Computed values

Sr2ZnAsSb (#11) / PBEsol (remark: doubtful: the gap is so narrow that the bands may be inverted) / effective mass of electrons: 0.50 m0